## Sn (α, gray (diamond structure), Fd-3m, 8 atoms per cell, 298 K)
Experimental results
cell volume: 272.1 Å³, or 34.01 Å³ per atom